monoclinic BiSi2Se6 (No. 4) / r2SCAN+rVV10 / conventional cell volume (Z = 8) 2064 Å³
monoclinic SnSb2O3(TeO3) (No. 12) / r2SCAN / conventional cell volume (Z = 4) 716.4 Å³ / volume per atom 17.91 Å³